CaAlNO (space group Pca21) by r²SCAN -> unit-cell volume (16 atoms) 211.1 Å³, volume per atom 13.19 Å³
Ag2CuSn (space group Pmn21) by PBE+D3 -> unit-cell volume 141.3 Å³, number of atoms in the cell 8, volume per atom 17.66 Å³
alluaudite NaMnFe2(PO4)3 by r²SCAN+U -> unit-cell volume 880.8 Å³, number of formula units Z 4, volume per atom 11.59 Å³
RhPtGe4 (space group P4/mmm) by r²SCAN -> unit-cell volume (6 atoms) 104.8 Å³
Zr3Si2 (space group P4/mbm) by PET-OMat-S (machine-learned potential) -> unit-cell volume 187.4 Å³, number of formula units Z 2
Cu4Cd2Si2Te5S3 (space group P1) by r²SCAN -> unit-cell volume (16 atoms) 391.5 Å³
tungsten triselenide (space group P4/nmm) by PBEsol -> unit-cell volume 267.1 Å³, number of formula units Z 2
TaNbN2 (space group P4/mmm) by MACE-MPA-0 (machine-learned potential) -> unit-cell volume 44.17 Å³, number of formula units Z 1
Zn2GaVN4 (space group I-4) by r²SCAN -> unit-cell volume 182.2 Å³, number of atoms in the cell 16
BaYCuSe3 (space group Pnma) by r²SCAN -> unit-cell volume 646.1 Å³, number of formula units Z 4, volume per atom 26.92 Å³
Nb3Co2Cu (space group P4/mmm) by r²SCAN -> unit-cell volume 85.04 Å³, number of atoms in the cell 6
BaPb3S4 (space group P4/mmm) by MS0 -> unit-cell volume 226.4 Å³, number of formula units Z 1, volume per atom 28.30 Å³
Hf3PtSe8 (space group P-3m1) by HSE06+D3(BJ) -> unit-cell volume (12 atoms) 273.8 Å³
YCoGa2 (space group Cmmm) by r²SCAN+rVV10 -> unit-cell volume 284.2 Å³, number of atoms in the cell 16, volume per atom 17.76 Å³
HfW4Te8 (space group F-43m) by r²SCAN+rVV10 -> unit-cell volume (Z = 4) 1362 Å³
lutetium(III) telluride (space group R-3c) by TPSS (remark: doubtful: the result may have an error that comes from the set-up or the analysis) -> unit-cell volume (hexagonal axes) 922.6 Å³, number of atoms in the cell 30
SrHg (space group R-3m) by PBEsol+D3(BJ) -> unit-cell volume (hexagonal axes, Z = 3) 171.3 Å³, volume per atom 28.55 Å³
InGaNAs (space group Pm) by PET-MAD-S 1.6 (machine-learned potential) -> unit-cell volume (Z = 3) 225.8 Å³
tin dioxide (space group C2/c) by SevenNet-0 (machine-learned potential) -> unit-cell volume (24 atoms) 400.7 Å³
AlGaS2Se (space group Cmc21) by r²SCAN+D3(BJ) -> unit-cell volume 410.2 Å³, number of formula units Z 4, volume per atom 20.51 Å³
Li5N2H2Br (space group I4/mmm) by r²SCAN -> unit-cell volume 231.2 Å³, number of formula units Z 2
YRhTe (space group P63mc) by r²SCAN+rVV10 -> unit-cell volume 129.3 Å³, number of formula units Z 2
V2Pd9Pt (space group P4/mmm) by r²SCAN -> unit-cell volume (12 atoms) 176.2 Å³
ZnBeSeTe (space group P3m1) by HSE06 -> unit-cell volume (12 atoms) 273.9 Å³, volume per atom 22.82 Å³
Pb2AlTaO6 (space group P4/mmm) by MACE-MPA-0 (machine-learned potential) -> unit-cell volume 127.1 Å³, number of atoms in the cell 10
half-Heusler MnPtSn (space group F-43m) by SevenNet-l3i5 (machine-learned potential) -> unit-cell volume (12 atoms) 240.7 Å³
LiCd2InS4 (space group C2/m) by HSE06+D3 -> unit-cell volume (Z = 4) 721.3 Å³, volume per atom 22.54 Å³
K2PtO2 (space group Cmc21) by r²SCAN -> unit-cell volume 334.9 Å³, number of formula units Z 4
Li2Pd4HgPb (space group R-3m) by r²SCAN -> unit-cell volume (hexagonal axes) 388.8 Å³, number of formula units Z 3
Ag2ZnGa2S5 (space group Cm) by PBEsol -> unit-cell volume (Z = 2) 411.3 Å³, volume per atom 20.57 Å³
Zr3GeO8 (space group I-42m) by MACE-MPA-0+D3(BJ) (machine-learned potential) -> unit-cell volume (24 atoms) 269.4 Å³
lonsdaleite-type tin by PBE -> unit-cell volume (4 atoms) 148.6 Å³